DFT results

Within DFT-r2SCAN, Ag1 La2 Pt4 Sn3 [P-4m2] is found to have a ħω_p (intraband, unscreened) of 4.06 eV, a minimum unscreened ħω_p over polarizations of 2.80 eV, a lowest plasmon excitation energy of 11.59 eV, a solar absorptance α<sub>s</sub> (opaque) of 44 %, a light transmittance τ<sub>v</sub> of a 10 nm layer of 33 % and a spectral width of the hyperbolic regime of 0.00 eV.
A (001) slab of Au2 Nb1 Re2 Ta1 Ti2 [Pmma] was studied in DFT-r2SCAN, where its E<sub>ad</sub> (intact H<sub>2</sub>O, r2SCAN) equals -0.30 eV.